Formula  Space group  Method  Fröhlich coupling constant αh  Fröhlich α for electrons
Fe2TiSi  Fm-3m  r²SCAN  0.22  0.42